Simulation summary

r2SCAN shifted to the HSE06 gap predicts that KLiPuO3 (P2_1/m, #11) has an index of refraction at 589 nm for light polarized 34° from the c-axis of 1.72, a refractive index for 589 nm light polarised at an angle of 49° to the a-axis of 2.01 and a b-axis refractive index at 589 nm of 2.06.

r2SCAN+rVV10 predicts that amorphous antimony-tellurium (40 at.% Sb and 60 at.% Te) (remark: a learned potential made the glass) has a density of 5.857 g/cm3, an elastic modulus of 19.237 GPa, a mean bond length of 2.905 Å and a formation energy per atom of 0.005 eV per atom.

PBEsol+DMFT at 600 K with a fixed double counting predicts that PdV2S6 (P-31m, #162) (double counting: fixed, bands: pbesol, kelvin: 600) has a share of the density of states projected onto magnetic ions at the poorer gap edge in dynamical mean-field theory (0 if there is no gap or a wide band sets it) of 0.00 %.

r2SCAN shifted to the HSE06 gap predicts that PaPuO4 (R-3m, #166) has a n_⊥c (λ = 589 nm) of 2.97 and a RI at 589 nm (along c) of 3.26.

r2SCAN+rVV10 predicts that NaAuSnTe2 (P2/c, #13) has a ρλ along the worst axis of 433 ×10⁻¹⁶ Ω m².

DFT-r2SCAN predicts that CoNi5 (P-62m) (on the lattice of CoPd5) (remark: doubtful: the result may have an error that comes from the set-up or the analysis) has a softest optical mode frequency at q = 0 (negative if unstable) of -493.5 cm-1.

r2SCAN+U predicts that Lu2Co2O7 (I4_1/a, #88) has an E_above_hull of 39 meV/atom and a density of 8.39 g/cm3.

DFT-HSE06 gives RbMgPdF6 (Imma, #74) a computed energy band gap of 2.94 eV.

DFT-r2SCAN gives YFe4Si6 (I-42m, #121) a maximum local spin magnetic moment μ_spin within a sphere of 0.68 Bohr magnetons and an energy of the lowest competing magnetic order relative to the lowest altermagnetic order of -32 meV per magnetic atom.

DFT-r2SCAN predicts that the PbRu/a-HfO2 interface (remark: a learned potential made the glass; this method failed a lab check: effective work function on HfO₂) has a metal gate effective work function of 4.041 eV.

r2SCAN+U predicts that Fe3BO6 (Pnma, #62) has an electric field gradient (EFG) V_zz at boron nuclei of -0.48 ×10²¹ V/m², a B quadrupolar asymmetry parameter η_Q of 0.40, an abs(C_Q) for B of 0.469 MHz and a frequency of the uppermost B NQR line of 0.241 MHz.

DFT-r2SCAN predicts that Bi2MgRhO6 (P2_1/c, #14) has a plasma energy ħω_p of 1.33 eV, an rms band velocity at the Fermi level of 2.00 ×10⁵ m/s, a ρ·λ of 58.4 ×10⁻¹⁶ Ω m², a lowest plasma frequency ω_p of 1.00 eV, a maximum Drude plasma frequency of 1.59 eV and an electrical resistivity times electron mean free path (ρ·λ) for transport along the best axis of 41.5 ×10⁻¹⁶ Ω m².

DFT-r2SCAN predicts that Na6RhF12 (P-1, #2) has a depth of the opposite-spin VBM below the overall VBM of 0.18 eV and an E_CBM(opposite spin) − E_CBM of 2.36 eV.

DFT-r2SCAN gives CaLaIn4 (F-43m, #216) a Bader volume averaged over Ca sites of 16.4 Å^3, a Bader volume averaged over La sites of 27.2 Å^3 and a Bader volume averaged over In sites of 29.7 Å^3.

DFT-r2SCAN gives Nb substituting for Cu in CuAlTe2 (I-42d) (1 in 8) (remark: doubtful) an energy of substitution of 2.79 eV.

r2SCAN+rVV10 gives LaPdBi2 (P4/nmm, #129) a volume of 27.1 Å3/atom.